First-principles data

compound & symmetry & functional & result \\
\hline
Na2ScH5 & P4/mmm & N12 & cell volume V 123.8 Å³; number of atoms in the cell 8; volume per atom 15.47 Å³ \\
Hf2CS & R-3m & DFT (PBEsol) & volume of the conventional unit cell (hexagonal axes, 12 atoms) 176.0 Å³; volume per atom 14.67 Å³ \\